DFT results

When Rb4CeAc3O8 (space group R-3m) is calculated with r2SCAN+U, the magnetic moment is 1.00 μB/formula unit.
When YZrGa<sub>3</sub> (space group Cmcm) is calculated with DFT-r2SCAN, the magnetic moment is 0.00 μB/formula unit.
When RaRh<sub>2</sub>P<sub>4</sub> (space group I4/mmm) is calculated with DFT-r2SCAN, the magnetic moment is 0.00 μB/formula unit.
When CaMnCl6 (space group C2, no. 5) is calculated with LDA+U, the magnetic moment is 3.00 μB/formula unit.